Simulation summary

Compound, Space group, Theory, Result
"NbP(001) deposited on In2Si2O7(010), lattice match 3", -, r²SCAN+rVV10, shortest interatomic distance across the interface 1.94 Å
AuLa4NaO8, "Cmmm, #65", r2SCAN, splitting of the top two valence bands 0.09 eV
CoCl2·H2O, "Pna2_1, #33", r²SCAN+U+rVV10, Cl 3p PDOS per atom integrated over occupied states 5.6; Cl 3p-band center vs. VBM (occupied states) -2.11 eV
Pd2MgSr2, "Fdd2, #43", r2SCAN, average Bader charge of Sr 1.27 e; average Bader charge of Mg 1.05 e; average Bader charge of Pd -1.79 e
ZnBaH4, "I4_1/amd, #141", r2SCAN, density of states effective mass for electrons 0.47 m_e; effective conduction band density of states (300 K) 8.1e+18 cm⁻³; splitting between the lowest and second-lowest conduction bands 0.94 eV; hole effective mass 0.72 m_e; DOS effective mass m*_DOS (holes) 1.8 m_e; effective density of states in the valence band at 300 K 6.1e+19 cm⁻³
MoTbO4Cl, "C2/m, #12", HSE06, E_form -2.58 eV/atom
Th2Re2Si2C, C2/m, r2SCAN, electronic density of states N(EF) with SO coupling 0.24 per eV per atom
LaCsGe2O6, "C2/c, #15", r²SCAN shifted to the HSE06 gap, principal index of refraction at λ = 589 nm with vibration direction 24° from c 1.76; RI at 589 nm (vibration direction 34° from a) 1.81; refractive index along the b axis at 589 nm 1.81